DFT results

1. Zn<sub>2</sub>SO (space group P-4m2): DFT (LDA) unit cell volume (Z = 1) 59.08 Å³
2. NbHf<sub>2</sub>CN<sub>2</sub> (space group Imm2): SevenNet-l3i5 (machine-learned potential) unit cell volume (12 atoms) 139.9 Å³, volume per atom 11.66 Å³
3. In6GaSb2As5 (space group R3m): PBE+D4 unit cell volume (hexagonal axes) 1250 Å³, number of formula units Z 3, volume per atom 29.77 Å³
4. C<sub>2</sub>H<sub>16</sub>B<sub>9</sub>N (space group P2<sub>1</sub>): r2SCAN+D3(BJ) (remark: doubtful: the cell isn't fully relaxed) unit cell volume (Z = 2) 468.4 Å³, volume per atom 8.364 Å³
5. MnNaKAs<sub>2</sub>O<sub>6</sub> (space group P2<sub>1</sub>): r2SCAN+U unit cell volume 372.9 Å³, number of formula units Z 2
6. FrCdCl3 (space group Pm-3m): LDA+SOC unit cell volume 135.5 Å³, number of atoms in the cell 5, volume per atom 27.10 Å³
7. AuInSn2 (space group P-3m1): PET-OMat-S (machine-learned potential) unit cell volume (Z = 1) 114.0 Å³
8. GaAl4N2As3 (space group R3m): DFT-PBEsol unit cell volume (hexagonal axes, 30 atoms) 522.5 Å³, volume per atom 17.42 Å³